First-principles data

rhombohedral AgTa3V2O13 in R-3c; PBEsol; volume of the conventional unit cell (hexagonal axes) 1394 Å³; number of formula units Z 6
trigonal Sn4C3Ge in P3m1; PW91; volume of the conventional unit cell 155.4 Å³; number of formula units Z 1
Cu2InAlSe4 in I-42m; PBEsol; volume of the conventional unit cell 363.0 Å³; number of formula units Z 2
cubic Li3Sb in Fm-3m; PBEsol; volume of the conventional unit cell 273.0 Å³; number of atoms in the cell 16
orthorhombic MgZn2SSe2 in Imm2; HSE06; volume of the conventional unit cell 276.4 Å³; number of formula units Z 2
2H-CuGaO2 in P63/mmc; r2SCAN; volume of the conventional unit cell 87.66 Å³; number of atoms in the cell 8
tetragonal BeZnSi2Sb4 in I-4; PET-MAD-S 1.6 (machine-learned potential); volume of the conventional unit cell 415.5 Å³; number of atoms in the cell 16; volume per atom 25.97 Å³
CeSi in Pnma; SCAN; volume of the conventional unit cell 189.5 Å³; number of atoms in the cell 8
tetragonal Mo5Nb3 in P4/mmm; r2SCAN; volume of the conventional unit cell 131.5 Å³; number of atoms in the cell 8; volume per atom 16.43 Å³
tetragonal GdAgOSe in P4/nmm; PBEsol+U; volume of the conventional unit cell 144.0 Å³; number of atoms in the cell 8
tetragonal LaIrSbO in P4/nmm; r2SCAN+D3(BJ)-ATM; volume of the conventional unit cell 158.7 Å³; number of atoms in the cell 8
rhombohedral Sr3LaNb3O12 in R3; r2SCAN+rVV10; volume of the conventional unit cell (hexagonal axes) 751.8 Å³; number of atoms in the cell 57
orthorhombic Ca3MgO4 in Cmmm; LDA; volume of the conventional unit cell 193.9 Å³; number of atoms in the cell 16; volume per atom 12.12 Å³
Ca2ICl3 in Cm; vdW-DF3-opt1; volume of the conventional unit cell 734.8 Å³; number of formula units Z 4
tetragonal LiBPbO4 in I-4; PBEsol; volume of the conventional unit cell 163.9 Å³; number of atoms in the cell 14
Hf3Ti3C2N3 in Cm; r2SCAN; volume of the conventional unit cell 261.4 Å³; number of atoms in the cell 22; volume per atom 11.88 Å³
orthorhombic Zr2PtN in Cmcm; r2SCAN; volume of the conventional unit cell 247.4 Å³; number of atoms in the cell 16
monoclinic SiGe5P8 in Pm; MACE-MPA-0 (machine-learned potential); volume of the conventional unit cell 316.0 Å³; number of formula units Z 1
monoclinic GaBNP in C2/m; rev-vdW-DF2; volume of the conventional unit cell (Z = 4) 221.7 Å³
PbTiO4 in Cmmm; PBE; volume of the conventional unit cell (12 atoms) 153.0 Å³
In6PtGe2O9 in Fm-3m; SevenNet-l3i5 (machine-learned potential); volume of the conventional unit cell 1073 Å³; number of atoms in the cell 72
In7AlAs8 in Pmm2; WC; volume of the conventional unit cell 448.0 Å³; number of atoms in the cell 16
Ti19O30 in P1; r2SCAN; volume of the conventional unit cell 512.5 Å³; number of atoms in the cell 49
hexagonal In2SeS in P-6m2; LDA; volume of the conventional unit cell 214.4 Å³; number of formula units Z 2
tetragonal AgCu8 in I4/mmm; MACE-MPA-0 (machine-learned potential); volume of the conventional unit cell (Z = 2) 229.3 Å³
orthorhombic GaP in Cmc21; LDA; volume of the conventional unit cell 160.5 Å³; number of atoms in the cell 8
MgIrAs2Se6 in P21; r2SCAN+rVV10; volume of the conventional unit cell (Z = 8) 1858 Å³
hexagonal RhNi in P-6m2; PBEsol; volume of the conventional unit cell 24.54 Å³; number of atoms in the cell 2
hexagonal Re2Be3B in P63/mmc; PBE; volume of the conventional unit cell (12 atoms) 113.6 Å³; volume per atom 9.470 Å³
triclinic Sr3Mn3W2O12 in P1; r2SCAN+U; volume of the conventional unit cell 251.0 Å³; number of formula units Z 1; volume per atom 12.55 Å³
CoPa2O6 in P-3m1; r2SCAN+U; volume of the conventional unit cell (9 atoms) 111.8 Å³
trigonal InB3P3Sb in P3m1; r2SCAN; volume of the conventional unit cell (8 atoms) 130.3 Å³; volume per atom 16.29 Å³